Simulation summary

HSE06 hybrid DFT predicts that Co2Sn2Ge (P-3m1) has a volume of the unit cell of 79.09 Å³ and a number of atoms in the cell of 5.